Hf₂Mn (space group I4/mmm); PBEsol+DMFT; Sommerfeld constant 14.988 mJ/(mol K²)
Cu2RuS3 (space group Pca21); PET-MAD, harmonic, at constant volume, on a structure that the potential relaxed and DFT didn't; harmonic phonon heat capacity at 298 K calculated with a machine-learned potential 133.8 J/(mol K)
Ti₅Se₄ (space group I4/m); r2SCAN; phonon contribution to the entropy (T = 50 K) 17.1 J/(mol K); phonon contribution to the entropy (T = 100 K) 73.8 J/(mol K); phonon contribution to the entropy (T = 200 K) 184.5 J/(mol K); phonon contribution to the entropy (T = 298 K) 263.7 J/(mol K); phonon contribution to the entropy (T = 600 K) 414.0 J/(mol K); phonon contribution to the entropy (T = 1000 K) 526.5 J/(mol K)
KOH·H₂O (space group P2₁/c); r2SCAN; phonon contribution to the entropy (T = 50 K) 10.2 J/(mol K); phonon contribution to the entropy (T = 100 K) 33.6 J/(mol K); phonon contribution to the entropy (T = 200 K) 73.2 J/(mol K); phonon contribution to the entropy (T = 298 K) 102.6 J/(mol K); phonon contribution to the entropy (T = 600 K) 167.4 J/(mol K); phonon contribution to the entropy (T = 1000 K) 225.0 J/(mol K) [experiment: KOH(H2O) (phase not stated): standard entropy 28 cal/(mol K) (298.15 K)]
TiWB₂ (space group Pmc2₁); PBEsol+DMFT; Sommerfeld constant 1.772 mJ/(mol K²)
amorphous Ge30Te26S24Se20; r²SCAN+rVV10 (remark: a learned potential made the glass); S_vib(300 K) 4.70 k_B per atom; vibrational zero-point energy 30.4 meV per atom
MnN4H8Cl2 (space group C2/m); r²SCAN+rVV10; phonon contribution to the entropy (T = 50 K) 21 J/(mol K); phonon contribution to the entropy (T = 100 K) 66 J/(mol K); phonon contribution to the entropy (T = 200 K) 148 J/(mol K); phonon contribution to the entropy (T = 298 K) 212 J/(mol K); phonon contribution to the entropy (T = 600 K) 354 J/(mol K); phonon contribution to the entropy (T = 1000 K) 489 J/(mol K)
amorphous Mo₇₇Cu₂₃ (at.%); r2SCAN (remark: a learned potential made the glass; some cells are partly ordered); DOS at EF 0.73 per eV per atom; bare electronic specific heat coefficient 2.0 ×10⁻⁴ k_B/K per atom
AuRuTe₄ (space group P2/m); r²SCAN+rVV10; energy above the convex hull 67 meV per atom; cohesive energy 3.60 eV/atom; density of states at the Fermi energy 0.38 per eV per atom; bare Sommerfeld coefficient 5.40 mJ/(mol K²); density 8.53 g cm⁻³; DFT+SOC formation energy -0.175 eV/atom
Ba₂CuTe₂F₂ (space group P-4m2); r²SCAN+rVV10; energy above the convex hull 33 meV per atom; cohesive energy 4.61 eV/atom; density of states at the Fermi energy 0.54 per eV per atom; bare Sommerfeld coefficient 8.89 mJ/(mol K²); density 6.01 g cm⁻³; DFT+SOC formation energy -2.424 eV/atom
Zr₂Co₂Ag (space group Immm), -1.5% biaxial strain in the (001) plane; PBEsol+DMFT; Sommerfeld constant 12.310 mJ/(mol K²)
SrCaIrRh₃ (space group R3m); PBEsol+DMFT; Sommerfeld constant 18.342 mJ/(mol K²)